First-principles data

parascandolaite (KMgF3) | a learned potential, quasi-harmonic to first order, at constant pressure, on a structure that the potential relaxed and DFT didn't | MLIP-predicted specific heat at constant pressure at 300 K 109.0 J/(mol K)
ReRhPt (#62) | a learned potential, quasi-harmonic to first order, at constant pressure, on a structure that the potential relaxed and DFT didn't | MLIP-predicted specific heat at constant pressure at 300 K 72.3 J/(mol K)